Calculated properties

compound & symmetry & method & result \\
\hline
orthorhombic Ni4CuPt3 & Pmm2 & PBEsol+DMFT & electronic heat capacity coefficient 80.88 mJ/(mol K²) \\
monoclinic Be8Zn2PoTe9 & Pm & r²SCAN+rVV10, harmonic, at constant volume & constant-volume heat capacity at 298 K (r2SCAN, harmonic approximation) 430 J/(mol K) \\